Simulation summary

## Mn3BrCl7 (P3m1)
r²SCAN+U+rVV10 results
heat of formation: -1.27 eV per atom

## Na2SeO3 (P-3)
r²SCAN+rVV10 results
heat of formation: -1.60 eV per atom
expt.: Na2SeO3 (P21/c): formation enthalpy -959.62 kJ/mol (single crystal, 298.15 K, solution calorimetry)

## Sr3GdRhO6 (R-3c)
r²SCAN results
heat of formation: -2.78 eV per atom

## YSc2InC (P4/mmm)
MACE-MPA-0 (machine-learned potential) results
heat of formation: -0.63 eV per atom

## AgIn6Bi (P4/mmm)
HSE06 results
heat of formation: 0.04 eV per atom

## Zr3.75La1.25Si4 (P41212), random alloy
r²SCAN results
heat of formation: -0.76 eV per atom

## SrCd5 (F-43m)
r²SCAN results
heat of formation: -0.16 eV per atom

## Zr2TiNi4Ge4 (Immm)
MACE-MPA-0 (machine-learned potential) results
heat of formation: -0.66 eV per atom

## CuCr2IO6 (R3)
PBEsol results
heat of formation: -1.08 eV per atom

## C5H5NIBr (P-1)
r²SCAN+rVV10 results
heat of formation: -0.06 eV per atom

## LiH3S2 (C2/m)
r²SCAN results
remark: doubtful: it includes the strain energy of another functional's geometry
heat of formation: -0.50 eV per atom

## Hf4Si2GeZn (P-6m2)
mBEEF results
heat of formation: -0.30 eV per atom

## SnMg3O4 (R-3m)
r²SCAN results
heat of formation: -2.37 eV per atom

## CdGaSbSe (R3m)
r²SCAN+rVV10 results
heat of formation: -0.45 eV per atom

## Ti5CuIn4 (P4/mmm)
r²SCAN results
heat of formation: -0.22 eV per atom

## CaB6 (Pm-3m)
PBE+D3 results
heat of formation: -0.42 eV per atom
expt.: formation enthalpy -28.6 kcal/mol, or -0.177 eV/atom (298 K)

## C18H14O2 (P-1)
r²SCAN+rVV10 results
heat of formation: -0.12 eV per atom

## ZnPb4S4Se (R3m)
TPSS results
remark: doubtful: it includes the strain energy of another functional's geometry
heat of formation: -0.52 eV per atom

## Li2CuW2O8 (P-1)
r²SCAN+U results
heat of formation: -2.09 eV per atom

## NbTiGe (I4/mmm)
SevenNet-l3i5 (machine-learned potential) results
heat of formation: -0.59 eV per atom

## MoNiP8 (P-31c)
r²SCAN results
heat of formation: -0.31 eV per atom

## FrOCN (Ima2)
r²SCAN results
heat of formation: -1.04 eV per atom

## Sb2As5P5 (Pc), 2/2 superlattice
PET-OMAD-S (machine-learned potential) results
heat of formation: 0.06 eV per atom

## Ba2RhZn2 (C2/m)
r²SCAN results
heat of formation: -0.29 eV per atom